Simulation summary

compound & space group & theory & result \\
\hline
CdAsP & Pna2_1 & r2SCAN & unit cell volume (12 atoms) 306.5 Å³ \\
Pd2Ge & P63/mmc & PBE & volume of the unit cell (Z = 2) 93.10 Å³ \\
CrNi2Rh5 & I4/mmm & r2SCAN & volume of the unit cell 207.2 Å³; number of atoms in the cell 16 \\
Be2GaPTe2 & P6_3mc & r2SCAN & unit cell volume (Z = 2) 261.8 Å³; volume per atom 21.82 Å³ \\